[r²SCAN+DMFT at 600 K with a fixed double counting] δ-Al3Ni2 (No. 164): proportion of states on the magnetic ions at the poorer edge of the DMFT band gap, defined as 0 if the gap is absent or set by a broad band = 0.00 %, electronic heat capacity coefficient by DMFT = 3.10 mJ/(mol K²)
[r²SCAN+DMFT at 600 K with a fixed double counting] MnB (Cmcm): proportion of states on the magnetic ions at the poorer edge of the DMFT band gap, defined as 0 if the gap is absent or set by a broad band = 0.00 %, electronic heat capacity coefficient by DMFT = 19.4 mJ/(mol K²) [lab value: MnB (Pnma): Sommerfeld coefficient = 5.48 mJ/(mol K²)]
[PBEsol+DMFT at 600 K with a fixed double counting] CoErGe (No. 186) (remark: 4f levels left out): proportion of states on the magnetic ions at the poorer edge of the DMFT band gap, defined as 0 if the gap is absent or set by a broad band = 0.00 %, electronic heat capacity coefficient by DMFT = 12.3 mJ/(mol K²)
[PBEsol+DMFT at 600 K with a fixed double counting] TaV4CoGa4 (P4/m), double counting: fixed, bands: pbesol, kelvin: 600: proportion of states on the magnetic ions at the poorer edge of the DMFT band gap, defined as 0 if the gap is absent or set by a broad band = 0.00 %, electronic heat capacity coefficient by DMFT = 32 mJ/(mol K²)
[PBEsol+DMFT at 600 K with a fixed double counting] Zn2Co (No. 139): proportion of states on the magnetic ions at the poorer edge of the DMFT band gap, defined as 0 if the gap is absent or set by a broad band = 0.00 %, electronic heat capacity coefficient by DMFT = 9 mJ/(mol K²)
[PBEsol+DMFT at 600 K with a fixed double counting] Ti5Ni3 (R-3m), double counting: fixed, bands: pbesol, kelvin: 600: proportion of states on the magnetic ions at the poorer edge of the DMFT band gap, defined as 0 if the gap is absent or set by a broad band = 0.00 %, electronic heat capacity coefficient by DMFT = 34.48 mJ/(mol K²)
[r²SCAN+DMFT at 600 K with a fixed double counting] Fe2Ti3N2 (No. 139), double counting: fixed, bands: r2scan, kelvin: 600: proportion of states on the magnetic ions at the poorer edge of the DMFT band gap, defined as 0 if the gap is absent or set by a broad band = 0.00 %, electronic heat capacity coefficient by DMFT = 8.4 mJ/(mol K²)
[r²SCAN+DMFT at 600 K with a fixed double counting] Co2Ge (No. 62): proportion of states on the magnetic ions at the poorer edge of the DMFT band gap, defined as 0 if the gap is absent or set by a broad band = 0.00 %, electronic heat capacity coefficient by DMFT = 17.4 mJ/(mol K²)
[PBEsol+DMFT at 600 K with a fixed double counting] Cr4InGaC2 (P-6m2), double counting: fixed, bands: pbesol, kelvin: 600: proportion of states on the magnetic ions at the poorer edge of the DMFT band gap, defined as 0 if the gap is absent or set by a broad band = 0.00 %, electronic heat capacity coefficient by DMFT = 38.4 mJ/(mol K²)
[PBEsol+DMFT at 600 K with a fixed double counting] Al9Fe6Ge (No. 129), double counting: fixed, bands: pbesol, kelvin: 600: proportion of states on the magnetic ions at the poorer edge of the DMFT band gap, defined as 0 if the gap is absent or set by a broad band = 0.00 %, electronic heat capacity coefficient by DMFT = 13 mJ/(mol K²)
[PBEsol+DMFT at 600 K with a fixed double counting] NiMn4Si5 (No. 19), double counting: fixed, bands: pbesol, kelvin: 600: proportion of states on the magnetic ions at the poorer edge of the DMFT band gap, defined as 0 if the gap is absent or set by a broad band = 0.00 %, electronic heat capacity coefficient by DMFT = 49 mJ/(mol K²)
[r²SCAN+DMFT at 600 K with a fixed double counting] Cu3Pt2Co3 (No. 99), double counting: fixed, bands: r2scan, kelvin: 600: proportion of states on the magnetic ions at the poorer edge of the DMFT band gap, defined as 0 if the gap is absent or set by a broad band = 0.00 %, electronic heat capacity coefficient by DMFT = 75.2 mJ/(mol K²)
[r²SCAN+DMFT at 600 K with a fixed double counting] Al3Ti10Sb3 (No. 42), double counting: fixed, bands: r2scan, kelvin: 600: proportion of states on the magnetic ions at the poorer edge of the DMFT band gap, defined as 0 if the gap is absent or set by a broad band = 0.00 %, electronic heat capacity coefficient by DMFT = 25.4 mJ/(mol K²)
[PBEsol+DMFT at 600 K with a fixed double counting] V2HfC (No. 139), double counting: fixed, bands: pbesol, kelvin: 600: proportion of states on the magnetic ions at the poorer edge of the DMFT band gap, defined as 0 if the gap is absent or set by a broad band = 0.00 %, electronic heat capacity coefficient by DMFT = 12.8 mJ/(mol K²)
[PBEsol+DMFT at 600 K with a fixed double counting] TaNbTe4 (P1): proportion of states on the magnetic ions at the poorer edge of the DMFT band gap, defined as 0 if the gap is absent or set by a broad band = 0.00 %, electronic heat capacity coefficient by DMFT = 5.88 mJ/(mol K²)
[r²SCAN+DMFT at 600 K with a fixed double counting] L12 Ni3Ge, double counting: fixed, bands: r2scan, kelvin: 600: proportion of states on the magnetic ions at the poorer edge of the DMFT band gap, defined as 0 if the gap is absent or set by a broad band = 0.00 %, electronic heat capacity coefficient by DMFT = 7.76 mJ/(mol K²)